Within DFT-r2SCAN, orthorhombic ZnSiN2 (space group Pna21) is found to have a cell volume (16 atoms) of 164.7 Å³.
hexagonal As1 Li3 (space group P6₃/mmc) was studied in DFT-PBEsol, where its cell volume V equals 125.7 Å³, its number of formula units Z equals 2 and its volume per atom equals 15.71 Å³.
Within DFT-PBEsol, Pt2CuAl3 (space group P4/mmm) is found to have a cell volume (6 atoms) of 83.40 Å³.
Within DFT-r2SCAN, Rb5Mo4AsO16 (space group P-1) is found to have a unit cell volume of 928.7 Å³, a number of atoms in the cell of 52 and a volume per atom of 17.86 Å³.
trigonal ordered W₀.₅Mo₀.₅Se₁.₇₅Te₀.₂₅ (space group P3m1) was studied in PET-MAD-S 1.6+D3(BJ) (machine-learned potential), where its volume of the unit cell (12 atoms) equals 255.5 Å³ and its volume per atom equals 21.30 Å³.
Within MACE-MPA-0+D3(BJ) (machine-learned potential), Hf3Zr3Ti2O16 (space group C2) is found to have a unit cell volume (48 atoms) of 533.5 Å³.
Within vdW-DF-cx, orthorhombic I1 O2 Ta1 (space group Cmcm) is found to have a cell volume V (Z = 4) of 303.7 Å³.
Within DFT-r2SCAN, triclinic Cl8 K1 Pb2 Rb2 (space group P1̄) is found to have a cell volume of 545.9 Å³, a number of formula units Z of 1 and a volume per atom of 41.99 Å³.
trigonal In2 Pb3 S6 (space group P3m1) was studied in rev-vdW-DF2, where its unit cell volume equals 316.9 Å³ and its number of formula units Z equals 1.
monoclinic Ba1 Bi1 Pt2 Sb1 (space group P2₁/m) was studied in DFT-r2SCAN, where its volume of the conventional unit cell equals 252.6 Å³, its number of formula units Z equals 2 and its volume per atom equals 25.26 Å³.
Within PBE+U, tetragonal Cu2 F4 Fe1 (space group P4₁22) is found to have a volume of the unit cell of 408.0 Å³, a number of formula units Z of 4 and a volume per atom of 14.57 Å³.
Within DFT-r2SCAN, monoclinic Ba1 Ca1 Sn2 Te4 (space group P2/m) is found to have a conventional cell volume of 285.7 Å³ and a number of formula units Z of 1.
diamond cubic Sn was studied in r2SCAN+D3(BJ), where its conventional cell volume (8 atoms) equals 277.4 Å³ and its volume per atom equals 34.68 Å³.
orthorhombic F7 Hg2 K2 (space group Cmmm) was studied in DFT-r2SCAN, where its unit cell volume equals 367.0 Å³ and its number of formula units Z equals 2.
Within DFT-r2SCAN, Li2SrSe2 (space group P-3m1) is found to have a cell volume (Z = 1) of 116.0 Å³ and a volume per atom of 23.20 Å³.
Ba2ScBiN6 (space group P4/mmm) was studied in DFT-PBEsol, where its cell volume (10 atoms) equals 157.6 Å³.
Within PET-OMat-S (machine-learned potential), tetragonal O4 Ta1 V1 (space group I4₁md) is found to have a cell volume of 276.9 Å³ and a number of atoms in the cell of 24.
Ti4W2NbMoSi8 (space group Amm2) was studied in DFT-r2SCAN, where its unit cell volume (32 atoms) equals 473.6 Å³.
monoclinic B1 Ga2 N4 Sc1 (space group Pm) was studied in PET-OMAD-S (machine-learned potential), where its volume of the unit cell (8 atoms) equals 83.22 Å³.
Within PET-OMAD-S (machine-learned potential), orthorhombic ordered Al₀.₅Ga₀.₅P₀.₅As₀.₂₅Sb₀.₂₅ (space group Pmm2) is found to have a unit cell volume (8 atoms) of 182.5 Å³.
Within r2SCAN+rVV10, pyrochlore Y₂V₂O₇ is found to have a volume of the conventional unit cell (88 atoms) of 991.8 Å³.
Within r2SCAN+D3(BJ), rhombohedral Br3 Cl3 K2 Se1 (space group R3̄m) is found to have a unit cell volume (hexagonal axes, Z = 6) of 1551 Å³.
Within DFT-r2SCAN, CsGdTe3O8 (space group R-3) is found to have a unit cell volume (hexagonal axes) of 1374 Å³ and a number of atoms in the cell of 78.
tetragonal Al4 Fe3 Mn1 (space group P4/mmm) was studied in DFT-r2SCAN, where its volume of the unit cell (Z = 1) equals 104.3 Å³.